SrZn<sub>4</sub>Pd [#187] / DFT (PBEsol) / unit cell volume (6 atoms) 107.1 Å³
HfTiSe<sub>4</sub> [#115] / DFT (PBE) / unit-cell volume (6 atoms) 136.6 Å³ / volume per atom 22.77 Å³